[r2SCAN+rVV10] VOF3 (Pc, #7): hull distance = 18 meV per atom, cohesive energy = 4.96 eV atom⁻¹, crystallographic density Dx = 3.37 g/cm³ [lab value: VOF3 (phase not stated): density = 2.459 g/cm³ (293 K, pycnometry)]
[DFT-LDA] Co4Y4Si3Ge (I4mm, #107): computed VBM–CBM gap = 0.00 eV
[r²SCAN] Mg4Ni3Pd (R-3m): Pd magnetic moment = 0.06 μB
[r2SCAN shifted to the HSE06 gap] ZnSrPoO (P6_3mc, #186): refractive index in the long-wavelength limit = 2.54, ε_inf = 6.46, n(589 nm) = 2.81, birefringence in the long-wavelength limit = 0.315, optical birefringence at 589 nm = 0.507, E_onset (direct absorption, α = 1/μm) = 1.66 eV